Computed values

## Al1 Pt3 Si4 Sr2 in P-4m2
r²SCAN results
Sr 4d projected DOS at the Fermi level (states/eV per Sr atom): 0.32
Pt 5d projected DOS at the Fermi level (states/eV per Pt atom): 0.23
Al 3p projected DOS at the Fermi level (states/eV per Al atom): 0.14
Si 3p projected DOS at the Fermi level (states/eV per Si atom): 0.36

## B4 Nb1 Zr1 in P6/mmm
r²SCAN results
Zr 4d projected DOS at the Fermi level (states/eV per Zr atom): 0.36
Nb 4d projected DOS at the Fermi level (states/eV per Nb atom): 0.62
B 2p projected DOS at the Fermi level (states/eV per B atom): 0.084

## La3 S1 Se2 in I4/mmm
r²SCAN+rVV10 results
La 5d projected DOS at the Fermi level (states/eV per La atom): 0.86
La 4f projected DOS at the Fermi level (states/eV per La atom): 0.22
Se 4p projected DOS at the Fermi level (states/eV per Se atom): 0.066
S 3p projected DOS at the Fermi level (states/eV per S atom): 0.065

## Ti3PdPt2 in Cmmm
r²SCAN results
Ti 3d projected DOS at the Fermi level (states/eV per Ti atom): 0.93
Pd 4d projected DOS at the Fermi level (states/eV per Pd atom): 0.24
Pt 5d projected DOS at the Fermi level (states/eV per Pt atom): 0.23

## Eu2 La1 Pb3 Pd1 Pt2 in Amm2
r²SCAN results
Pb 6s projected DOS at the Fermi level (states/eV per Pb atom): 0.041
Pb 6p projected DOS at the Fermi level (states/eV per Pb atom): 0.61

## Ni2 Rh1 Zn1 in I4/mmm
r²SCAN results
Ni 3d projected DOS at the Fermi level (states/eV per Ni atom): 0.61
Rh 4d projected DOS at the Fermi level (states/eV per Rh atom): 0.74
Zn 3d projected DOS at the Fermi level (states/eV per Zn atom): 0.016

## Li3Au3Zn2 in Immm
r²SCAN results
Au 5d projected DOS at the Fermi level (states/eV per Au atom): 0.048
Zn 3d projected DOS at the Fermi level (states/eV per Zn atom): 0.004

## Ca2 Ga1 Ge2 in P4/mbm
r²SCAN results
Ca 3d projected DOS at the Fermi level (states/eV per Ca atom): 0.34
Ga 4s projected DOS at the Fermi level (states/eV per Ga atom): 0.13
Ga 4p projected DOS at the Fermi level (states/eV per Ga atom): 0.29
Ge 4s projected DOS at the Fermi level (states/eV per Ge atom): 0.032
Ge 4p projected DOS at the Fermi level (states/eV per Ge atom): 0.35